Simulation summary

Task: estimate the HSE06 result for orthorhombic CsAlBr4(001) (Pnma, no. 62) (top layer Br, then Br and CsBr2, from the bulk band edges).
Answer: surface electron affinity χ 2.44 eV

Task: estimate the rVV10 result for an ultrathin sheet of rhombohedral Te2Se (R3m, no. 160) (2-layer-thick film) (remark: doubtful).
Answer: surface electron affinity χ 5.57 eV

Q: What does HSE06 give for monoclinic Sr3Ta2O8(001) (C2/c, no. 15) (top layer half a plane of Sr, then O, O, Ta, O, O, Sr, O, O, Ta, O, O, 2 Sr and O, from the bulk band edges)?
A: The surface electron affinity χ is 1.36 eV.

Q: What does r2SCAN give for monoclinic In2Ge2O7(010) (top layer In, then 2 O, from the bulk band edges)?
A: The surface electron affinity χ is 4.83 eV.

In the lab, ZnTe (F-43m) shows a surface electron affinity of 3.5 eV (approximate value).
Q: What does r2SCAN+rVV10 give for hexagonal ZnTe(10-10) (P63mc, no. 186) (top layer ZnTe, then ZnTe, from the bulk band edges)?
A: The surface electron affinity χ is 3.47 eV.

Task: estimate the r2SCAN result for perovskite SrSnO3(010) (Pnma, no. 62) (top layer SrO, then O, from the bulk band edges).
Answer: surface electron affinity χ 1.80 eV

Task: estimate the HSE06 result for the (011) surface of CaBiVO5 (Pbca) (ending in O over CaV, from the bulk band edges).
Answer: surface electron affinity χ 2.27 eV

Q: What does r2SCAN+D3(BJ) give for an ultrathin sheet of monoclinic ordered PtS0.5Se1.5 (Pm, no. 6) (2-layer-thick film) (remark: doubtful)?
A: The surface electron affinity χ is 4.93 eV.

Q: What does r2SCAN give for hexagonal Na6CoSe4(10-10) (P63mc, no. 186) (top layer Na, then 2 Na, from the bulk band edges)?
A: The surface electron affinity χ is 1.73 eV.

Q: What does HSE06 give for monoclinic Ba2In2O5(001) (C2/c, no. 15) (top layer half a plane of BaO2, then In, from the bulk band edges)?
A: The surface electron affinity χ is 3.71 eV.

Task: estimate the r2SCAN result for orthorhombic Gd2TiO5(001) (Pnma, no. 62) (top layer O, then Gd, from the bulk band edges).
Answer: surface electron affinity χ 2.09 eV

Task: estimate the SCAN result for an ultrathin sheet of SnS2 (ε_biax = +3% in plane).
Answer: electron affinity χ 5.34 eV

Q: What does HSE06+D3 give for an ultrathin sheet of orthorhombic MgSn2O3 (Pmm2, no. 25) (1L) (remark: doubtful)?
A: The surface electron affinity χ is 1.46 eV.

Task: estimate the r2SCAN+U result for the (110) surface of CuCoF4 (Cmmm) (ending in F over Cu, from the bulk band edges).
Answer: surface electron affinity χ 6.51 eV

Q: What does rVV10 give for a sheet of Sb2SSe2 (R3m) (2 layers) (remark: doubtful)?
A: The surface electron affinity χ is 5.77 eV.

Q: What does r2SCAN+rVV10 give for tetragonal CsAl(NH2)4(100) (P4/n, no. 85) (top layer H, then NH, from the bulk band edges)?
A: The surface electron affinity χ is 0.35 eV.

Q: What does PBEsol give for orthorhombic ZrCuGaSe3(110) (Cmcm, no. 63) (slab thickness = 10.8 Å)?
A: The surface electron affinity χ is 4.45 eV.

Q: What does r2SCAN give for orthorhombic SrAg2TiS4(001) (I222, no. 23) (top layer Ag, then 2 S, from the bulk band edges)?
A: The surface electron affinity χ is 4.44 eV.

Task: estimate the HSE06 result for the (11-20) surface of Na2OsO4 (P-62m) (ending in Na3O2 over O, from the bulk band edges).
Answer: surface electron affinity χ 3.10 eV

Task: estimate the HSE06 result for monoclinic SnN2Se2(100) (C2/m, no. 12) (top layer Se, then N, from the bulk band edges).
Answer: surface electron affinity χ 5.33 eV

Q: What does r2SCAN give for orthorhombic ZnTa2O6(131) (Pbcn, no. 60) (top layer 2 O, then O, from the bulk band edges)?
A: The surface electron affinity χ is 4.38 eV.

Q: What does r2SCAN give for tetragonal Sr2Cu2CoO2S2(103) (I4/mmm, no. 139) (top layer CoO, then Sr, from the bulk band edges)?
A: The surface electron affinity χ is 2.55 eV.

Q: What does HSE06 give for hexagonal Rb6HgSe4(10-10) (P63mc, no. 186) (top layer Rb, then 2 Rb, from the bulk band edges)?
A: The surface electron affinity χ is 1.07 eV.

Q: What does HSE06+D3 give for an ultrathin sheet of monoclinic ordered Hf0.8Zr0.2Se2 (C2/m, no. 12) (2-layer-thick film)?
A: The surface electron affinity χ is 4.90 eV.

Q: What does r2SCAN+rVV10 give for stannite Ag2CdSnS4(102) (top layer Ag2CdSnS4, then Ag2CdSnS4, from the bulk band edges)?
A: The surface electron affinity χ is 5.31 eV.

Task: estimate the HSE06 result for monoclinic Ca2MnTa2O8(100) (C2/c, no. 15) (top layer half a plane of Mn, then O, from the bulk band edges).
Answer: surface electron affinity χ 1.41 eV

Q: What does r2SCAN give for orthorhombic K2SnCl4·H2O(001) (Pnma, no. 62) (top layer half a plane of Cl, then H (out of HO), Sn, O (out of HO), H, half a plane of Cl, 2 K, 2 Cl, 2 Cl, 2 K, 2 Cl, H, HO, Sn, Sn, HO, H, 2 Cl and 2 K, from the bulk band edges)?
A: The surface electron affinity χ is 2.08 eV.

In the lab, Al2O3 (amorphous) shows a surface electron affinity of 3 eV.
Task: estimate the WC result for monoclinic Al2O3(010) (P21/c, no. 14) (slab thickness = 12.0 Å).
Answer: surface electron affinity χ 4.04 eV

Task: estimate the r2SCAN result for the (101) surface of Ag2GaAlS4 (I-4) (ending in Ag over S, Ag, S and Ga, from the bulk band edges).
Answer: surface electron affinity χ 3.85 eV

Q: What does LDA+SOC give for the (001) surface of Rb2CdF4 (I4/mmm) (6.9 Å film)?
A: The surface electron affinity χ is 2.13 eV.

Task: estimate the HSE06 result for tetragonal Ag2BeSnS4(103) (I-42m, no. 121) (top layer S, then Sn, from the bulk band edges).
Answer: surface electron affinity χ 4.69 eV

Q: What does HSE06 give for monoclinic ZrSeS2(101) (P21/m, no. 11) (top layer S, then Se, from the bulk band edges)?
A: The surface electron affinity χ is 4.40 eV.